Within r2SCAN, BiPd3As (Immm) is found to have a real permittivity ε′ at 633 nm of -7.2 and a dielectric loss factor ε″ at 633 nm wavelength of 17.